When NpS₈Sb₃Tl₃ in R3̄m is calculated with r²SCAN+rVV10, the electron effective mass mn* (density of states) is 0.20 mₑ, the effective conduction band density of states (300 K) is 2.2e+18 per cm³, the gap to the next-higher conduction band in the same spin channel is 0.41 eV, the effective mass (holes) is 0.42 mₑ, the m*_DOS,h is 0.53 mₑ and the effective density of states in the valence band at 300 K is 9.6e+18 per cm³. When Ba₄Nb₂O₉ (barium niobium oxide) in P6₃/m is calculated with HSE06, the calculated Eg is 5.16 eV. When Bi3(Se2O5)(SeO3)3F in P21 is calculated with r2SCAN, the electron effective mass is 2.40 mₑ. When Sr3In2O6 in I4/mmm is calculated with r2SCAN, the mn* parallel to the (001) plane is 0.29 mₑ and the electron mass parallel to the c-axis is 0.67 mₑ.